Computed values

r²SCAN+rVV10 predicts that ordered Sn₀.₅Ge₀.₅Te (space group R3m, #160) has an electron eff. mass (ab plane) of 0.24 m_e and an electron effective mass along the c axis of 0.18 m_e.

r2SCAN meta-GGA predicts that IrAg₂F₆ (space group P4₂/mnm, #136) has an electron eff. mass (ab plane) of 27 m_e.

r²SCAN+U+rVV10 gives Fe₂NaI₂Br₆ (space group P1̄, #2) a me*[100] of 0.56 m_e and an effective electron mass at 16° to the [111] direction of 46 m_e.

r²SCAN+rVV10 gives SrRb₄Cl₆ (space group R3̄c, #167) an electron eff. mass (ab plane) of 0.45 m_e and an electron effective mass along the c axis of 0.43 m_e.